First-principles data

spin-polarised G0W0@HSE06 (with PBE+U's spin-orbit coupling added) gives CrCdKO₃ [P3m1] (start: HSE06) a HSE06+G0W0 band gap with spin-orbit coupling of 4.03 eV, a CBM spin splitting (G0W0+SOC, HSE06 starting point) of 0.12 eV and an E(lowest empty d) − E_CBM (G₀W₀/HSE06 + SOC) of 0.42 eV.